Simulation summary

Q: What does optB88-vdW give for NbLuS4 [P2/c]?
A: The electron effective mass is 1.15 m_0.